Computed values

Task: estimate the r2SCAN+rVV10 result for Sr3Pr2UP6 [C2/m].
Answer: unit cell volume (Z = 2) 638.2 Å³

Q: What does LDA give for LiGaSTe [P3m1]?
A: The unit cell volume (8 atoms) is 172.2 Å³.

Q: What does LDA give for HfSSe [P63mc]?
A: The unit cell volume (Z = 2) is 134.5 Å³.

Q: What does r²SCAN give for GdCuAl4Ge2 [R-3m]?
A: The unit cell volume (hexagonal axes) is 453.8 Å³, the number of atoms in the cell is 24 and the volume per atom is 18.91 Å³.

Task: estimate the GGA-PBEsol result for GeBiSbS4 [I-4m2].
Answer: unit cell volume (14 atoms) 322.7 Å³

Q: What does vdW-DF2 give for RbRhTe2 [R3m]?
A: The unit cell volume (hexagonal axes, 12 atoms) is 399.2 Å³.

Task: estimate the GGA-PBEsol result for CaLiPb [I4/mmm].
Answer: unit cell volume 316.7 Å³ and number of formula units Z 4

Q: What does r²SCAN give for Al4CO4 (aluminum tetraoxycarbide) [Cmc2_1]?
A: The unit cell volume (Z = 4) is 444.8 Å³ and the volume per atom is 12.36 Å³.

Task: estimate the Stillinger-Weber (force field) result for Cd2ZnS2Se [I-4m2].
Answer: unit cell volume (Z = 2) 286.2 Å³

Q: What does r²SCAN give for Ba2CuHgO4 [P4/mmm]?
A: The unit cell volume is 145.6 Å³, the number of atoms in the cell is 8 and the volume per atom is 18.20 Å³.

Task: estimate the r2SCAN+rVV10 result for CoSn2TaS8 [Pm].
Answer: unit cell volume 250.0 Å³ and number of formula units Z 1

Q: What does r²SCAN give for BeB9O13(OH)3 [P1]?
A: The unit cell volume is 204.2 Å³ and the number of formula units Z is 1.

Task: estimate the optB86b-vdW result for Li2PdPt [P-6m2].
Answer: unit cell volume (4 atoms) 54.76 Å³ and volume per atom 13.69 Å³

Task: estimate the rev-vdW-DF2 result for ScBN2 [P-6m2].
Answer: unit cell volume 122.3 Å³ and number of atoms in the cell 12

Task: estimate the PET-OMAD-S (machine-learned potential) result for LaPtAuGa2 [P4/nmm].
Answer: unit cell volume 197.6 Å³ and number of formula units Z 2

Task: estimate the r2SCAN+rVV10 result for LiHCO3 [P-1].
Answer: unit cell volume (12 atoms) 113.9 Å³ and volume per atom 9.490 Å³